{"formula": "Fe4OF7", "sg": "No. 36", "xc": "r2SCAN+U", "electrons per atom (filled shells, Fe 3d)": 6.0, "band centre from the valence band top (filled shells, Fe 3d) [eV]": -4.18, "electrons per atom (filled shells, O 2p)": 5.2, "band centre from the valence band top (filled shells, O 2p) [eV]": -3.61, "electrons per atom (filled shells, F 2p)": 5.7, "band centre from the valence band top (filled shells, F 2p) [eV]": -5.63}
{"formula": "ScAlTeO6", "sg": "No. 163", "case": "Te on the Al site", "xc": "HSE06 hybrid DFT", "transition level above valence band (+3/+1) [eV]": 2.68, "transition level below conduction band (+3/+1) [eV]": 2.61}
{"formula": "U3O7F", "sg": "Amm2", "xc": "r2SCAN+U", "mean Bader basin volume (U) [Å³]": 15.3, "mean Bader basin volume (O) [Å³]": 15.6, "mean Bader basin volume (F) [Å³]": 15.7}
{"formula": "Tl4Zn3F10", "sg": "No. 139", "xc": "HSE06 hybrid DFT", "theoretical band gap [eV]": 4.81}
{"formula": "NbCuSi2", "sg": "P4/nmm", "case": "(113) surface", "xc": "r2SCAN meta-GGA", "work function [eV]": 4.56}
{"formula": "Hf3ZrN", "sg": "No. 8", "xc": "the RPA on formation and cohesion (on r2SCAN's orbitals)", "cohesive energy by the RPA [eV per atom]": 6.69}
{"formula": "K3NdAs2S8", "sg": "No. 15", "xc": "r2SCAN+rVV10", "rms displacement along one axis at 0 K (K) [Å]": 0.076, "rms displacement along one axis at 0 K (Nd) [Å]": 0.039, "rms displacement along one axis at 0 K (As) [Å]": 0.045, "rms displacement along one axis at 0 K (S) [Å]": 0.061}
{"formula": "Fr2RbZrOF5", "sg": "No. 107", "xc": "r2SCAN meta-GGA", "field gradient Vzz (Zr) [×10²¹ V/m²]": -10.7, "field gradient's asymmetry (Zr)": 0.00, "quadrupole coupling size (Zr) [MHz]": 45.4, "highest NQR line (Zr) [MHz]": 13.6, "field gradient Vzz (O) [×10²¹ V/m²]": -4.79, "field gradient's asymmetry (O)": 0.00}